Simulation summary

Compound; Symmetry; Case; Functional; Surface ionization energy [eV]
SrAg2SiSe4; I222, #23; (001) face, terminated by Ag over 2 Se, from the bulk band edges; r2SCAN+rVV10; 4.43
chalcopyrite CuAlS2; -; (102) face, terminated by CuAlS2 over CuAlS2, from the bulk band edges; r2SCAN meta-GGA; 5.63
tetragonal YNbO4; I41/a; (001) surface, ending in 2 O over YNb, from the bulk band edges; HSE06 hybrid DFT; 8.47
Sc3AlO6; Cmc21; (110) surface; r2SCAN meta-GGA; 6.29
tetragonal YOF; -; (100) face, terminated by half a layer of YOF over YOF, from the bulk band edges; HSE06 hybrid DFT; 6.36
InAlVF6; P312; (11-20) surface, ending in F over F and F, from the bulk band edges; HSE06 hybrid DFT; 5.31
Cd4HgSe5; R3m; (11-20) surface, 8.6 Å film; r2SCAN meta-GGA; 5.88
CdGa4Sb4S; R3m, #160; (01-120) face, terminated by CdS over Ga4Sb4, from the bulk band edges; r2SCAN+rVV10; 4.66
Nb2Ru3Ge2; R3m, #160; (10-11) face, terminated by half a layer of Ge over Ru, Nb, Ru, Ge and Ru, from the bulk band edges; r2SCAN meta-GGA; 4.41
CoPO3F·3H2O; P-1, #2; (11-1) face, terminated by 2 O over 2 H, from the bulk band edges; r2SCAN+U+rVV10; 6.99
Cu2MgGeTe4; I-42m, #121; (101) face, terminated by half a layer of Mg over Te, from the bulk band edges; HSE06 hybrid DFT; 5.53
MoSi2O6; C2/c, #15; (11-1) face, terminated by O over Si, from the bulk band edges; r2SCAN+U; 7.47
barite-type KBF4; -; (001) face, 10.5 Å thick layer; GGA-PBEsol; 8.82
jeppeite (K2Ti6O13); -; (20-1) face, terminated by K (out of KO) over O, O (out of KO) and Ti, from the bulk band edges; r2SCAN meta-GGA; 5.16
Cs2TeO4; Pnma, #62; (010) face, terminated by O over Cs2TeO2, from the bulk band edges; HSE06 hybrid DFT; 7.59
InAl2As2Sb; I-4m2; (100) surface, 10.6 Å film; HSE03; 5.19
TeO2; Fdd2, #43; (010) face, 10.6 Å thick layer; r2SCAN meta-GGA; 6.11
Mg2Si5N8; Cc, #9; (001) face, terminated by Si over Mg, from the bulk band edges; HSE06 hybrid DFT; 6.20
CaC2; P2, #3; (101) face; r2SCAN meta-GGA; 2.26
PbBiVO5; P-1, #2; (1-10) face; r2SCAN meta-GGA; 5.33
Ti2Ru3As2; R3m; (10-11) surface, ending in half a plane of As over Ru, Ti, Ru, As and Ru, from the bulk band edges; HSE06 hybrid DFT; 4.20
PbSnO3; C2/m, #12; (100) face, 12.5 Å thick layer; HSE06 hybrid DFT; 7.30
BaCu2Ge2O7; Pnma, #62; (011) face, terminated by half a layer of O over half a layer of O and Ge, from the bulk band edges; r2SCAN meta-GGA; 6.38
SrAg2Se2; P-3m1, #164; (10-11) face; r2SCAN+rVV10; 4.62